With r²SCAN, we obtain for Au$_3$RhZr$_2$ (space group P4mm) a mean Bader basin volume (Zr) of 13.0 Å³, a mean Bader basin volume (Rh) of 19.3 Å³ and a mean Bader basin volume (Au) of 21.2 Å³.
Calculations on MoHf$_2$B$_2$ (space group P4/mbm) with r²SCAN yield a mean Bader basin volume (Hf) of 12.4 Å³, a mean Bader basin volume (Mo) of 17.5 Å³ and a mean Bader basin volume (B) of 12.1 Å³.
Calculations on Au$_2$AgCa$_3$ (space group Cmmm) with r²SCAN yield a mean Bader basin volume (Ca) of 14.2 Å³, a mean Bader basin volume (Ag) of 31.8 Å³ and a mean Bader basin volume (Au) of 34.7 Å³.
With r²SCAN, we obtain for AlGa$_5$ (space group I4/mcm) a mean Bader basin volume (Ga) of 19.5 Å³ and a mean Bader basin volume (Al) of 12.6 Å³.
With r²SCAN, we obtain for Y10Sn3As3 (space group P-62m) a mean Bader basin volume (Y) of 19.3 Å³, a mean Bader basin volume (Sn) of 39.8 Å³ and a mean Bader basin volume (As) of 34.6 Å³.
With r²SCAN, we obtain for Ni$_2$Sc$_2$Si (space group C2/c) a mean Bader basin volume (Sc) of 11.1 Å³, a mean Bader basin volume (Ni) of 17.3 Å³ and a mean Bader basin volume (Si) of 19.3 Å³.
With r²SCAN, we obtain for In$_4$Pd$_2$RhCa (space group R$\bar{3}$m) a mean Bader basin volume (Ca) of 16.4 Å³, a mean Bader basin volume (Rh) of 18.4 Å³, a mean Bader basin volume (Pd) of 22.0 Å³ and a mean Bader basin volume (In) of 22.7 Å³.
With r²SCAN, we obtain for CoFe$_2$ (space group P2$_1$/m) a mean Bader basin volume (Fe) of 11.4 Å³ and a mean Bader basin volume (Co) of 11.6 Å³.